DFT results

1. Ba2PbSnSe6 (space group P4/mmm, tetragonal): DFT (PBE) unit cell volume (10 atoms) 332.2 Å³
2. RhCo (space group P-6m2): DFT (PBEsol) cell volume V 24.59 Å³, number of atoms in the cell 2, volume per atom 12.30 Å³
3. NaLiMoO4 (space group R-3, rhombohedral): r2SCAN meta-GGA unit-cell volume (hexagonal axes, Z = 18) 1956 Å³
4. cubic perovskite SrHfO3: DFT (PBE) volume of the conventional unit cell 70.88 Å³, number of atoms in the cell 5
5. Cs2Se2 (space group Immm): DFT (PBEsol) unit cell volume (Z = 2) 370.3 Å³
6. NiCu2Ti (space group F-43m): SevenNet-0 (machine-learned potential) unit-cell volume 202.5 Å³, number of atoms in the cell 16
7. GaSb-I: PET-OMat-S (machine-learned potential) cell volume (8 atoms) 240.1 Å³, volume per atom 30.01 Å³
8. GeBiSbTe4 (space group I-4m2, tetragonal): DFT-LDA conventional cell volume (Z = 2) 436.4 Å³
9. AlSe (space group P63/mmc, hexagonal): HSE06 hybrid DFT unit cell volume 221.8 Å³, number of formula units Z 4
10. Nb3Sb (space group Pm-3n, cubic): TPSS cell volume 147.7 Å³, number of atoms in the cell 8, volume per atom 18.47 Å³
11. VPBr (space group P63mc): PBE+D3(BJ) volume of the conventional unit cell 108.9 Å³, number of formula units Z 2
12. Fe6SiB2 (space group Immm): r2SCAN meta-GGA conventional cell volume 359.3 Å³, number of atoms in the cell 36, volume per atom 9.980 Å³
13. Ca3PtSn3 (space group C2/m, monoclinic): r²SCAN+rVV10 unit-cell volume (Z = 4) 740.9 Å³, volume per atom 26.46 Å³
14. RhPt5Ge2 (space group P21/m, monoclinic): r2SCAN meta-GGA volume of the conventional unit cell (Z = 2) 241.3 Å³
15. InGaSeTe (space group P-6m2, hexagonal): BEEF-vdW volume of the unit cell 267.3 Å³, number of formula units Z 2, volume per atom 33.41 Å³
16. KScHf2O6 (space group Pmm2, orthorhombic): LAK cell volume (10 atoms) 142.4 Å³, volume per atom 14.24 Å³